Simulation summary

Ba6Ti2Nb10Si8O51 in P1
functional: r2SCAN
energy above the hull (EAH): 4 meV/atom
E_coh per atom: 6.61 eV/atom
volumetric mass density: 4.37 g/cm3

BaLa2ZnO5 in I4/mcm
functional: r2SCAN
energy above the hull (EAH): 0.0 meV/atom
E_coh per atom: 5.91 eV/atom
volumetric mass density: 6.74 g/cm3

Mo2(PO4)3 in P-1
functional: r2SCAN+U
energy above the hull (EAH): 14 meV/atom
volumetric mass density: 3.36 g/cm3

K2AlF5 in P4/mmm
functional: r2SCAN
energy above the hull (EAH): 10 meV/atom
E_coh per atom: 4.73 eV/atom
volumetric mass density: 2.59 g/cm3
experimental value: K2AlF5 (K2AlF5-3, orthorhombic Pbcn): density = 2.97 g/cm³ (single crystal, 293 K, X-ray density, single-crystal X-ray diffraction)

TlBH4 in F-43m
functional: r2SCAN
energy above the hull (EAH): 8 meV/atom
E_coh per atom: 3.01 eV/atom
volumetric mass density: 4.66 g/cm3
formation energy with SOC: -0.047 eV/atom

Mg3CrTa3N8 in R-3m
functional: r2SCAN
energy above the hull (EAH): 83 meV/atom
E_coh per atom: 5.88 eV/atom
volumetric mass density: 7.97 g/cm3
formation energy with SOC: -1.163 eV/atom

Na3La2NpTe6 in C2/m
functional: r2SCAN+rVV10
energy above the hull (EAH): 0.0 meV/atom
E_coh per atom: 4.19 eV/atom
volumetric mass density: 5.55 g/cm3
formation energy with SOC: -1.505 eV/atom

Cu4Mg2V6O21 in P1
functional: r2SCAN+U
energy above the hull (EAH): 5 meV/atom
volumetric mass density: 3.56 g/cm3

K2MgAu4S4 in Ibam
functional: r2SCAN
energy above the hull (EAH): 0.0 meV/atom
E_coh per atom: 3.47 eV/atom
volumetric mass density: 6.25 g/cm3
formation energy with SOC: -0.829 eV/atom

Cs2BeCrS4 in Fddd
functional: r2SCAN+rVV10
energy above the hull (EAH): 17 meV/atom
E_coh per atom: 3.91 eV/atom
volumetric mass density: 3.35 g/cm3

Sc2GeBr2 in R-3m
functional: r2SCAN+rVV10
energy above the hull (EAH): 0.0 meV/atom
E_coh per atom: 4.62 eV/atom
volumetric mass density: 4.36 g/cm3

BaIn2ZrCl8 in P2/m
functional: r2SCAN+rVV10
energy above the hull (EAH): 92 meV/atom
E_coh per atom: 3.94 eV/atom
volumetric mass density: 3.31 g/cm3

BaZn2SnCl8 in P-3
functional: r2SCAN+rVV10
energy above the hull (EAH): 68 meV/atom
E_coh per atom: 3.34 eV/atom
volumetric mass density: 3.46 g/cm3
formation energy with SOC: -1.705 eV/atom

Ag2Cr3NbS8 in P1
functional: r2SCAN
energy above the hull (EAH): 19 meV/atom
E_coh per atom: 4.16 eV/atom
volumetric mass density: 4.11 g/cm3

C7H6N2O3S2 in C2/c
functional: r2SCAN+rVV10
energy above the hull (EAH): 180 meV/atom
E_coh per atom: 4.95 eV/atom
volumetric mass density: 1.88 g/cm3

AgCuF6 in R-3
functional: r2SCAN
energy above the hull (EAH): 1 meV/atom
E_coh per atom: 2.92 eV/atom
volumetric mass density: 4.75 g/cm3

Na3CeAc2Se6 in C2/m
functional: r2SCAN+rVV10
energy above the hull (EAH): 5 meV/atom
E_coh per atom: 4.61 eV/atom
volumetric mass density: 5.40 g/cm3
formation energy with SOC: -1.976 eV/atom

ordered LaBr0.5Cl2.5 in Pm
functional: r2SCAN+rVV10
energy above the hull (EAH): 4 meV/atom
E_coh per atom: 4.84 eV/atom
volumetric mass density: 4.10 g/cm3

Sr(H2PO2)2 in C2/c
functional: r2SCAN+rVV10
energy above the hull (EAH): 44 meV/atom
E_coh per atom: 4.36 eV/atom
volumetric mass density: 2.73 g/cm3

Ba4PdBi2Sb2 in C2/m
functional: r2SCAN+rVV10
energy above the hull (EAH): 100 meV/atom
E_coh per atom: 3.68 eV/atom
volumetric mass density: 6.51 g/cm3
formation energy with SOC: -1.012 eV/atom

CuMg2Ta2O8 in C2/c
functional: r2SCAN+U
energy above the hull (EAH): 55 meV/atom
volumetric mass density: 6.93 g/cm3
formation energy with SOC: -2.789 eV/atom

BiMgZnO4 in Imma
functional: r2SCAN
energy above the hull (EAH): 128 meV/atom
E_coh per atom: 4.07 eV/atom
volumetric mass density: 6.78 g/cm3
formation energy with SOC: -1.596 eV/atom

Cu3Cr(PO4)4 in Pm
functional: r2SCAN+U
energy above the hull (EAH): 127 meV/atom
volumetric mass density: 3.64 g/cm3

Fe2Ti3Sb(PO4)6 in P1
functional: r2SCAN+U
energy above the hull (EAH): 53 meV/atom
volumetric mass density: 3.51 g/cm3
formation energy with SOC: -2.518 eV/atom

double perovskite Sr2DyNbO6
functional: r2SCAN
remark: 4f levels left out
energy above the hull (EAH): 0.0 meV/atom
volumetric mass density: 6.21 g/cm3

Rb2KLaCl6 in P21/c
functional: r2SCAN+rVV10
energy above the hull (EAH): 45 meV/atom
E_coh per atom: 3.98 eV/atom
volumetric mass density: 2.78 g/cm3

Ag2TeO5 in Cc
functional: r2SCAN
energy above the hull (EAH): 41 meV/atom
E_coh per atom: 3.33 eV/atom
volumetric mass density: 6.47 g/cm3
formation energy with SOC: -0.549 eV/atom

Ca9O2F14 in P-3
functional: r2SCAN
energy above the hull (EAH): 44 meV/atom
E_coh per atom: 5.51 eV/atom
volumetric mass density: 3.01 g/cm3

Cs2TlAlF6 in Fm-3m
functional: r2SCAN
energy above the hull (EAH): 0.0 meV/atom
E_coh per atom: 4.44 eV/atom
volumetric mass density: 5.49 g/cm3
formation energy with SOC: -3.189 eV/atom

UAmO4 in R-3m
functional: r2SCAN+U
remark: One compound that might be among its lowest competing phases, U9AmO20 (structure by analogy, space group P-1, with 30 atoms in its primitive cell), went uncalculated, so the energy above the hull may be too low
energy above the hull (EAH): 0.0 meV/atom

NaBa3MoO6 in C2/c
functional: r2SCAN+U
energy above the hull (EAH): 0.0 meV/atom
volumetric mass density: 5.79 g/cm3

AuCrS4 in P2/m
functional: r2SCAN
energy above the hull (EAH): 53 meV/atom
E_coh per atom: 3.57 eV/atom
volumetric mass density: 5.35 g/cm3
formation energy with SOC: -0.460 eV/atom